NbMnGe (Pnma)
functional: r²SCAN
energy above the ground-state hull: 16 meV per atom
cohesive energy per atom: 4.93 eV/atom
density of states at the Fermi level: 0.51 per eV per atom
bare Sommerfeld coefficient: 3.60 mJ/(mol K²)
ρ_calc: 8.10 g cm⁻³

Pd3Zn (I4/mmm)
functional: r²SCAN
energy above the ground-state hull: 25 meV per atom
cohesive energy per atom: 3.78 eV/atom
density of states at the Fermi level: 0.93 per eV per atom
bare Sommerfeld coefficient: 8.72 mJ/(mol K²)
ρ_calc: 11.01 g cm⁻³